DFT results

Task: estimate the the RPA on a reaction (on r2SCAN's orbitals) result for Li2SrC3 (space group I4/mmm, #139) (reaction: uptake_O2).
Answer: energy released by reactive uptake of O2 in the random-phase approximation 11.10 eV per molecule